trigonal HfTeSe (P3m1, No. 156)
functional: r2SCAN+rVV10
volume of the conventional unit cell: 84.27 Å³
number of atoms in the cell: 3
volume per atom: 28.09 Å³

Cs₂UP₂O₈ (P3̄m1, trigonal)
functional: r2SCAN+U
unit-cell volume (Z = 1): 266.2 Å³

VMoGe4 (P6222)
functional: PBE
cell volume V: 298.4 Å³
number of formula units Z: 3

tetragonal BeCa<sub>2</sub>N<sub>2</sub> (I4/mmm, No. 139)
functional: PBE
unit-cell volume: 146.5 Å³
number of atoms in the cell: 10